When lutetium molybdenum oxide (Lu₂MoO₆) (C2/c) is calculated with AMSET without the carriers' screening of phonons (r2SCAN's bands fitted to HSE06's, with spin-orbit coupling), the AMSET electron drift mobility at T = 900 K is 0.0 cm²/(V s), the (S²σ)_max (n-type, T = 900 K, AMSET) is 0.3 μW/(cm K²), the AMSET-predicted Seebeck coefficient α at 900 K for 10¹⁹ cm⁻³ electron doping is -574 μV K⁻¹, the peak dimensionless figure of merit for electron carriers at 900 K with an assumed phonon thermal conductivity κph is 0.02, the second-best-axis μn at 900 K computed with AMSET is 0.0 cm²/(V s) and the 1/τ_POP (electrons, pure crystal, 900 K) is 707.5 per ps. We ran AMSET without the carriers' screening of phonons (r2SCAN's bands fitted to HSE06's, with spin-orbit coupling) on HgSiN₂ (Pna2₁) and found that its AMSET electron drift mobility at T = 900 K is 18 cm²/(V s), its (S²σ)_max (n-type, T = 900 K, AMSET) is 3.8 μW/(cm K²), its AMSET-predicted Seebeck coefficient α at 900 K for 10¹⁹ cm⁻³ electron doping is -294 μV K⁻¹, its peak dimensionless figure of merit for electron carriers at 900 K with an assumed phonon thermal conductivity κph is 0.27, its second-best-axis μn at 900 K computed with AMSET is 18 cm²/(V s) and its 1/τ_POP (electrons, pure crystal, 900 K) is 259.0 per ps. When Pd3SnO8 (P21/c) is calculated with AMSET without the carriers' screening of phonons (r2SCAN's bands fitted to HSE06's, with spin-orbit coupling), the AMSET electron drift mobility at T = 900 K is 6 cm²/(V s), the (S²σ)_max (n-type, T = 900 K, AMSET) is 22.3 μW/(cm K²), the AMSET-predicted Seebeck coefficient α at 900 K for 10¹⁹ cm⁻³ electron doping is -539 μV K⁻¹, the peak dimensionless figure of merit for electron carriers at 900 K with an assumed phonon thermal conductivity κph is 1.03, the second-best-axis μn at 900 K computed with AMSET is 8 cm²/(V s) and the 1/τ_POP (electrons, pure crystal, 900 K) is 102.1 per ps.